DFT results

Within r²SCAN+rVV10, AgOCN (space group P21/m) is found to have a calculated density of 4.44 g/cm³, an E_hull (compound itself excluded from the hull) of 237 meV/atom and a cohesive energy of 4.91 eV per atom. When it is measured, the density is 4 g/cm³ (cyanate).

Within r²SCAN+rVV10, GaCo2AgSe4 (space group Pmn2_1) is found to have a calculated density of 5.61 g/cm³, an E_hull (compound itself excluded from the hull) of 24 meV/atom and a cohesive energy of 3.76 eV per atom.

Within r²SCAN+rVV10, Au2CsP (space group I4_1/amd) is found to have a calculated density of 7.09 g/cm³ and a cohesive energy of 3.43 eV per atom.

BiAgPo2 (space group R-3m) was studied in r²SCAN+rVV10, where its calculated density equals 9.83 g/cm³, its E_hull (compound itself excluded from the hull) equals 42 meV/atom, its cohesive energy equals 2.71 eV per atom and its density of states at the Fermi level equals 0.16 per eV per atom.

Within DFT (PBEsol), ZrH (space group Pm-3) is found to have a calculated density of 6.36 g/cm³ and a density of states at the Fermi level of 0.28 per eV per atom.

Within DFT (PBEsol), hcp Tc is found to have a calculated density of 11.64 g/cm³, a mean nearest-neighbour distance of 2.685 angstrom, a length of lattice vector a of 2.722 angstrom, a c-axis length of 4.355 angstrom and an average Tc-site bond length (12 nearest neighbors) of 2.704 angstrom. Experiment gives Tc (P63/mmc) a density of 11.5 g/cm³ (hexagonal, 293.15 K) and a = 2.74, c = 4.39 Å (hexagonal).

Within DFT (r2SCAN), TaMgLaCaO6 (space group Pc) is found to have a calculated density of 6.47 g/cm³, an E_hull (compound itself excluded from the hull) of -23 meV/atom and a cohesive energy of 6.67 eV per atom.

CoLaH6 (space group R-3m) was studied in DFT (r2SCAN), where its calculated density equals 5.02 g/cm³, its E_hull (compound itself excluded from the hull) equals -57 meV/atom and its cohesive energy equals 3.30 eV per atom.

Within r²SCAN+rVV10, Bi2Ba (space group Cmcm) is found to have a calculated density of 8.37 g/cm³, an E_hull (compound itself excluded from the hull) of 31 meV/atom, a cohesive energy of 3.23 eV per atom and a density of states at the Fermi level of 0.24 per eV per atom.

Pt3Nb5 (space group Pmn2_1) was studied in DFT (r2SCAN), where its calculated density equals 12.93 g/cm³, its E_hull (compound itself excluded from the hull) equals 69 meV/atom, its cohesive energy equals 6.66 eV per atom and its density of states at the Fermi level equals 0.93 per eV per atom.

Zn2MgP2 (space group I-42d) was studied in r²SCAN+rVV10, where its calculated density equals 3.87 g/cm³, its E_hull (compound itself excluded from the hull) equals 68 meV/atom and its cohesive energy equals 2.87 eV per atom.

AlNbRu2 (space group Fm-3m) was studied in DFT (r2SCAN), where its calculated density equals 9.18 g/cm³, its E_hull (compound itself excluded from the hull) equals -185 meV/atom, its cohesive energy equals 6.40 eV per atom and its density of states at the Fermi level equals 0.04 per eV per atom.

Within DFT (PBE), BeLi2Si (space group P6_3/mmc) is found to have a calculated density of 1.53 g/cm³, an E_hull (compound itself excluded from the hull) of -7 meV/atom, a cohesive energy of 3.08 eV per atom and a density of states at the Fermi level of 0.10 per eV per atom.

Within r²SCAN+rVV10, Cu2Sr3Si4 (space group P-62m) is found to have a calculated density of 4.15 g/cm³, a cohesive energy of 4.21 eV per atom and a density of states at the Fermi level of 0.34 per eV per atom.

Within r²SCAN+U, V3O5 (space group Cm) is found to have a calculated density of 4.31 g/cm³ and an E_hull (compound itself excluded from the hull) of 17 meV/atom. In the lab, V3O5 (P2/c) shows a density of 4.73 g/cm³.

CuLi2O2 (space group P-1) was studied in DFT (r2SCAN), where its calculated density equals 3.90 g/cm³ and its cohesive energy equals 4.00 eV per atom. Experimentally, CuLi2O2 (Immm) has a density of 3.68 g/cm³ (single crystal, X-ray diffraction).

Within DFT (r2SCAN), MgIrGa (space group Pnma) is found to have a calculated density of 10.44 g/cm³, a cohesive energy of 4.32 eV per atom and a density of states at the Fermi level of 0.13 per eV per atom.

SnCs4SeCl4 (space group P2_1/m) was studied in r²SCAN+rVV10, where its calculated density equals 3.74 g/cm³, its E_hull (compound itself excluded from the hull) equals 92 meV/atom and its cohesive energy equals 3.33 eV per atom.

Within DFT (r2SCAN), ZrLi2N2 (space group R-3m) is found to have a calculated density of 4.21 g/cm³.

CdI2-type SiS2 was studied in r²SCAN+rVV10, where its calculated density equals 2.79 g/cm³, its E_hull (compound itself excluded from the hull) equals 98 meV/atom and its cohesive energy equals 4.31 eV per atom. Measurements on SiS2 (Ibam) find a density of 2020 kg/m³ (298 K) and a cohesive energy of 4.21 eV per atom (heats of formation).

Pt2U3Si4 (space group P-62m) was studied in DFT (r2SCAN), where its calculated density equals 11.35 g/cm³, its E_hull (compound itself excluded from the hull) equals 8 meV/atom, its cohesive energy equals 5.95 eV per atom and its density of states at the Fermi level equals 0.96 per eV per atom.

SnSrS3 (space group Pnma) was studied in r²SCAN+rVV10, where its calculated density equals 4.45 g/cm³, its E_hull (compound itself excluded from the hull) equals -23 meV/atom and its cohesive energy equals 4.27 eV per atom.

Within DFT (PBE), Ru5Nb2TaTi2 (space group R-3m) is found to have a calculated density of 10.39 g/cm³, an E_hull (compound itself excluded from the hull) of 8 meV/atom, a cohesive energy of 7.08 eV per atom and a density of states at the Fermi level of 1.32 per eV per atom.

NaB2N2 (space group P2_1) was studied in r²SCAN+rVV10, where its calculated density equals 1.42 g/cm³, its cohesive energy equals 5.71 eV per atom and its density of states at the Fermi level equals 0.101 per eV per atom.